Calculated properties

r2SCAN+rVV10 predicts that the (110) face of Cd$_4$BeSe$_5$ (#82) (terminated by half a plane of Se over Cd) has a tensile surface stress averaged over directions of 0.3 N/m. DFT-r2SCAN predicts that the (201) face of ordered Hf$_{0.5}$Zr$_2$Ti$_{0.5}$Si$_2$ (#83) (terminated by 2 Si over 2 Zr) has a tensile surface stress averaged over directions of 1.4 N/m. DFT-r2SCAN predicts that the (101) face of CoGe (cobalt monogermanide) (#62) (terminated by Ge over Ge and 2 Co) has a tensile surface stress averaged over directions of 2.5 N/m. DFT-r2SCAN predicts that the (001) face of SrSnSiS$_4$ (#11) (terminated by Sn over S) has a tensile surface stress averaged over directions of -0.4 N/m. r2SCAN+rVV10 gives the (401) face of CaSb$_2$O$_4$ (#12) (terminated by Sb (out of CaSb) over O (out of SbO$_2$), O, SbO (out of SbO$_2$), Ca (out of CaSb) and O) a tensile surface stress averaged over directions of 0.2 N/m. DFT-r2SCAN predicts that the (100) surface of SmCoGa5 (P4/mmm) (ending in half a plane of Ga over SmCoGa2) has a tensile surface stress averaged over directions of 1.1 N/m. DFT-r2SCAN predicts that the (001) face of ordered Mg$_{0.25}$Cd$_{0.25}$Zn$_{0.5}$S (#121) (terminated by half a plane of Zn over 2 S) has a tensile surface stress averaged over directions of -0.5 N/m. r2SCAN+rVV10 predicts that the (110) surface of Ba(OH)2·H2O (Pmc21) (ending in O (out of OH) over H (out of OH) and BaH) has a tensile surface stress averaged over directions of 0.6 N/m. DFT-r2SCAN gives the (001) surface of Zn4BeS5 (I-4m2) (ending in half a plane of Be over S) a tensile surface stress averaged over directions of -1.2 N/m. DFT-r2SCAN predicts that the (001) face of In$_2$Nb$_3$F$_9$ (#12) (terminated by 2 In over 5 F) has a tensile surface stress averaged over directions of 0.2 N/m. DFT-r2SCAN predicts that the (123) face of Mg$_6$In$_5$Sn (#71) (terminated by Mg$_6$In$_5$Sn over Mg$_6$In$_5$Sn) has a tensile surface stress averaged over directions of 1.1 N/m. DFT-r2SCAN predicts that the (0001) face of rhombohedral boron carbide (terminated by half a plane of C over 3 B) has a tensile surface stress averaged over directions of 0.4 N/m. r2SCAN+rVV10 predicts that the (100) face of NaCdSb (#62) (terminated by Na over Cd) has a tensile surface stress averaged over directions of 0.4 N/m. DFT-r2SCAN gives the (10-11) surface of SrGa2 (P6/mmm) (ending in Ga over Sr) a tensile surface stress averaged over directions of 0.3 N/m. DFT-r2SCAN predicts that the (001) face of Yb$_2$Ge (#62) (terminated by Yb over Ge) has a tensile surface stress averaged over directions of -0.1 N/m. r2SCAN+rVV10 predicts that the (100) surface of C14H14CuN4O8 (P-1) (ending in H (out of OH) over half a plane of H, half a plane of C, C, half a plane of H, half a plane of H, N, N, half a plane of C, C, C, half a plane of H, H, O (out of OH) and CO) has a tensile surface stress averaged over directions of 0.0 N/m. DFT-r2SCAN predicts that the (010) surface of Ti3ZnO (Cmcm) (ending in half a plane of O over Ti) has a tensile surface stress averaged over directions of 1.1 N/m. DFT-r2SCAN gives the (10$\bar{1}$1) face of LaPd$_5$ (#191) (terminated by half a plane of Pd over Pd and LaPd$_2$) a tensile surface stress averaged over directions of 1.3 N/m. r2SCAN+rVV10 predicts that the (20$\bar{1}$) face of Sb$_2$S$_3$ (antimony trisulfide) (#12) (terminated by Sb over Sb and S) has a tensile surface stress averaged over directions of 0.2 N/m. DFT-r2SCAN predicts that the (110) face of Ba$_4$InIr$_3$O$_{12}$ (#12) (terminated by half a plane of In over Ba, O, 2 O, BaO and 2 O) has a tensile surface stress averaged over directions of 0.6 N/m. DFT-r2SCAN predicts that the (10$\bar{1}$1) face of Zr$_5$CuSn$_3$ (#193) (terminated by half a plane of Zr$_2$Cu over Sn, Zr, ZrSn, Zr, Sn, Zr$_2$Cu and Sn) has a tensile surface stress averaged over directions of 3.0 N/m. DFT-r2SCAN gives the (021) face of Sr$_4$RhTaO$_8$ (#65) (terminated by half a plane of Rh over O) a tensile surface stress averaged over directions of -0.2 N/m. DFT-r2SCAN predicts that the (110) surface of GdBe13 (Fm-3c) (ending in half a plane of GdBe over Be) has a tensile surface stress averaged over directions of 1.5 N/m. DFT-r2SCAN gives the (0001) face of IrGe$_4$ (#152) (terminated by half a plane of Ge over Ge) a tensile surface stress averaged over directions of 1.0 N/m. DFT-r2SCAN predicts that the (0001) face of ordered Ba$_{0.5}$Ca$_{0.5}$AuIn (#164) (terminated by half a plane of Ba over AuIn) has a tensile surface stress averaged over directions of 0.0 N/m. DFT-r2SCAN gives the (111) surface of B2 RhGa (Pm-3m) (ending in half a plane of Rh over Ga) a tensile surface stress averaged over directions of 2.9 N/m. DFT-r2SCAN gives the (110) surface of MgBeS2 (I-42d) (ending in S over MgBe) a tensile surface stress averaged over directions of 0.3 N/m. DFT-r2SCAN predicts that the (101) face of NiUSe$_3$ (#62) (terminated by 2 Se over U) has a tensile surface stress averaged over directions of 0.3 N/m. DFT-r2SCAN gives the (021) face of WRu$_6$Al$_5$ (#65) (terminated by half a plane of Al over Ru, Al, Ru, Al, Ru and W) a tensile surface stress averaged over directions of 2.6 N/m. DFT-r2SCAN predicts that the (100) face of MnFeGa (#62) (terminated by Mn over Fe) has a tensile surface stress averaged over directions of 0.0 N/m. DFT-r2SCAN gives the (101) face of MnPd$_4$ (#87) (terminated by half a plane of Mn over Pd) a tensile surface stress averaged over directions of 1.4 N/m. DFT-r2SCAN gives the (001) face of anglesite (lead sulfate) (terminated by 2 O over S) a tensile surface stress averaged over directions of -0.1 N/m.